crystal; symmetry; method; result
Sc3Hf4N8; C2/m; r²SCAN; volume of the conventional unit cell (30 atoms) 363.9 Å³
Co3AlCu3; Cm; EAM (force field); "volume of the conventional unit cell 169.9 Å³; number of atoms in the cell 14"
Cd5S3Se2; R3m; PBEsol; volume of the conventional unit cell (hexagonal axes, 30 atoms) 780.7 Å³
Tl2CuO4; I41/a; r2SCAN+U; "volume of the conventional unit cell 405.7 Å³; number of formula units Z 4; volume per atom 14.49 Å³"